First-principles data

formula  symmetry  case  method  volume [Å³/atom]
WV4Ti  F-43m, no. 216  -2% (001) biaxial strain  r2SCAN  14.1
Ti4Zr4SiGe3  I4mm, no. 107  -  r2SCAN+SOC  18.0
Zn8Cu5Mn  C2, no. 5  -  r2SCAN  13.5
PuCa3Cs4Cl12  Im-3m, no. 229  -  r2SCAN+U  32.8